First-principles data

We ran PBEsol on Cd1 Mg2 Te5 Zn2 (space group I-4m2, #119) and found that its elastic-constant Debye temperature T$_D$ is 189.2 K.
We ran r2SCAN on C4 Hf5 O1 (space group Immm, #71) and found that its elastic-constant Debye temperature T$_D$ is 536.2 K.
When C4 Ta2 Ti1 W1 (space group Amm2, #38) is calculated with PBEsol, the elastic-constant Debye temperature T$_D$ is 516.5 K.
We ran optB88-vdW on Au1 Br2 Cl2 K2 (space group Cmmm, #65) and found that its elastic-constant Debye temperature T$_D$ is 157.6 K.
When Fe1 Ir1 Si8 (space group Cmmm, #65) is calculated with r2SCAN, the elastic-constant Debye temperature T$_D$ is 543.0 K.
We ran MACE-MPA-0 (machine-learned potential) on As1 Mg1 P1 (space group I2$_1$2$_1$2$_1$, #24) (superlattice period 1 + 1) and found that its elastic-constant Debye temperature T$_D$ is 256.7 K.
When Ag2 Au3 Mg1 Sr1 (space group C2, #5) (using the CaMgAg$_2$Au$_3$ cell parameters) is calculated with r2SCAN, the elastic-constant Debye temperature T$_D$ is 203.0 K.
When In1 Mg2 Zr1 (space group P4/mmm, #123) is calculated with SOGGA11, the elastic-constant Debye temperature T$_D$ is 337.7 K.
We ran PBEsol on Ag1 Ge1 N1 O1 (space group Pmmn, #59) and found that its elastic-constant Debye temperature T$_D$ is 379.2 K.
We ran PBEsol on orthorhombic perovskite CaVO$_3$ and found that its elastic-constant Debye temperature T$_D$ is 750.6 K. Experimentally, it has a Debye temperature of 368 K.
We ran PBEsol on Hf1 Mo2 N4 Zr1 (space group P2/m, #10) and found that its elastic-constant Debye temperature T$_D$ is 673.2 K.
When Au1 Bi3 In2 (space group Cm, #8) is calculated with r2SCAN, the elastic-constant Debye temperature T$_D$ is 139.5 K.
When Pt3Ag5 (space group Cmmm) is calculated with r2SCAN, the elastic-constant Debye temperature T$_D$ is 212.5 K.
We ran r2SCAN on Al2 As5 In3 (space group I-4m2, #119) and found that its elastic-constant Debye temperature T$_D$ is 295.4 K.
We ran PBEsol on Cd1 K1 O2 Rb1 (space group I4mm, #107) and found that its elastic-constant Debye temperature T$_D$ is 212.3 K.
When Br1 Cl3 Cs2 Sn1 (space group I4mm, #107) is calculated with PBEsol, the elastic-constant Debye temperature T$_D$ is 139.0 K.
We ran PBEsol on Cu1 Pt1 Sr1 (space group P-6m2, #187) and found that its elastic-constant Debye temperature T$_D$ is 221.2 K.